Computed values

Pd(IO3)2 (Pbca), Pd_i center; r2SCAN+rVV10 with HSE06 band edges; number of unpaired electrons (q = +2): 0.00; number of unpaired electrons (q = +1): 1; number of unpaired electrons (q = 0): 0.00; number of unpaired electrons (q = -1): 1
Ag3BiO3 (I41), interstitial Bi; r2SCAN with HSE06 band edges (remark: further charges may be stable); number of unpaired electrons (q = +3): 0.00; number of unpaired electrons (q = +1): 0.00; number of unpaired electrons (q = 0): 1; number of unpaired electrons (q = -1): 0.00
C10H8Dy2N4O14S (C2/c), V_H center, site (0.22, 0.41, 0.74), multiplicity 8, Wyckoff letter f; r2SCAN+rVV10 with HSE06 band edges (remark: further charges may be stable); number of unpaired electrons (q = 0): 1; number of unpaired electrons (q = -1): 0.00
BaMgF4 (Cmc21), interstitial Mg; r2SCAN with HSE06 band edges (remark: further charges may be stable); number of unpaired electrons (q = +2): 0.00; number of unpaired electrons (q = +1): 1; number of unpaired electrons (q = 0): 0.00
Cu2AlBS4 (I-4), Mg on Al's site; r2SCAN with HSE06 band edges; number of unpaired electrons (q = 0): 1; number of unpaired electrons (q = -1): 0.00
LiBa2ReN4 (P21/m), Re_i center; r2SCAN with HSE06 band edges; number of unpaired electrons (q = +4): 1; number of unpaired electrons (q = +3): 2; number of unpaired electrons (q = +2): 1; number of unpaired electrons (q = 0): 1
SrZr(PO4)2 (P-1), N_O center, 2i Wyckoff site with reduced coordinates (0.19, 0.42, 0.97); r2SCAN with HSE06 band edges; number of unpaired electrons (q = +3): 0.00; number of unpaired electrons (q = +2): 1; number of unpaired electrons (q = +1): 0.00; number of unpaired electrons (q = 0): 1; number of unpaired electrons (q = -1): 0.00
Sc6WO12 (R-3), Cl_O center, site (0.02, 0.18, 0.88), multiplicity 18, Wyckoff letter f; r2SCAN with HSE06 band edges (remark: further charges may be stable); number of unpaired electrons (q = +1): 0.00; number of unpaired electrons (q = 0): 1
anti-Ruddlesden-Popper Ba4Sb2O, V_O center; r2SCAN+rVV10 with HSE06 band edges (remark: further charges may be stable; The perfect crystal gains by a distortion that a defect or a carrier set off in another calculation, so it is probably unstable at 0 K, and these numbers are for the undistorted form); number of unpaired electrons (q = +2): 0.00; number of unpaired electrons (q = +1): 1
Sr6CaZr(BO3)6 (R-3), V_Zr center; r2SCAN with HSE06 band edges; number of unpaired electrons (q = -3): 1; number of unpaired electrons (q = -4): 0.00
KSrCoH6 (F-43m), Y on Sr's site; r2SCAN with HSE06 band edges (remark: further charges may be stable); number of unpaired electrons (q = +1): 0.00; number of unpaired electrons (q = 0): 1
CoGeTe (Pbca), O_Te center; r2SCAN with HSE06 band edges; number of unpaired electrons (q = +1): 1; number of unpaired electrons (q = 0): 0.00; number of unpaired electrons (q = -1): 1
ordered Mg0.2Cd0.8S (I-4), V_Cd center; r2SCAN+rVV10 with HSE06 band edges (remark: further charges may be stable); number of unpaired electrons (q = +2): 0.00; number of unpaired electrons (q = 0): 0.00; number of unpaired electrons (q = -1): 1; number of unpaired electrons (q = -2): 0.00
Mg3TeO6 (R3), N_O center, crystallographic site 9b, atomic coordinates (0.04, 0.7, 0.77); r2SCAN with HSE06 band edges; number of unpaired electrons (q = +1): 2; number of unpaired electrons (q = 0): 1; number of unpaired electrons (q = -1): 0.00
Ba4RhSbO8 (Cmmm), V_Sb center; r2SCAN with HSE06 band edges (remark: further charges may be stable); number of unpaired electrons (q = -1): 4; number of unpaired electrons (q = -2): 3; number of unpaired electrons (q = -3): 2
Li2Mg2(SO4)3 (Pbcn), Li on Mg's site; r2SCAN with HSE06 band edges (remark: further charges may be stable); number of unpaired electrons (q = 0): 1; number of unpaired electrons (q = -1): 0.00
AgHg2AlS4 (I-42m), N_S center; r2SCAN with HSE06 band edges; number of unpaired electrons (q = +1): 0.00; number of unpaired electrons (q = 0): 1; number of unpaired electrons (q = -1): 0.00
Ag2SeO3 (P21/c), V_Ag center, Wyck. 4e, frac. coords [0.22, 0.75, 0.1]; r2SCAN with HSE06 band edges (remark: further charges may be stable); number of unpaired electrons (q = 0): 1; number of unpaired electrons (q = -1): 0.00
PbAs2O6 (P-31m), Mo on As's site; r2SCAN with HSE06 band edges; number of unpaired electrons (q = +1): 0.00; number of unpaired electrons (q = 0): 1
InNbO4 (C2/m), V_O center, 4i Wyckoff site with reduced coordinates (0.13, 0, 0.99); r2SCAN with HSE06 band edges; number of unpaired electrons (q = +2): 0.00; number of unpaired electrons (q = 0): 0.00; number of unpaired electrons (q = -1): 1
V2O5 (Cmcm), v_O center, site (0, 0.25, 0.57), multiplicity 8, Wyckoff letter f; r2SCAN+rVV10 with HSE06 band edges (remark: further charges may be stable; From another starting structure this defect rearranged the whole cell, so a lower form exists, its energies are upper limits, and its levels may be wrong); number of unpaired electrons (q = +2): 0.00; number of unpaired electrons (q = +1): 1
BaSb2F12 (P-1), Ge_Sb center; r2SCAN+rVV10 with HSE06 band edges (remark: further charges may be stable); number of unpaired electrons (q = 0): 1; number of unpaired electrons (q = -1): 0.00
zinc-blende GeSi, cerium substituting for germanium; r2SCAN with HSE06 band edges; number of unpaired electrons (q = +1): 1; number of unpaired electrons (q = 0): 2; number of unpaired electrons (q = -1): 1
Ba4TiSb4 (P42/nmc), Al_Ti center; r2SCAN+rVV10 with HSE06 band edges (remark: further charges may be stable); number of unpaired electrons (q = 0): 1; number of unpaired electrons (q = -1): 0.00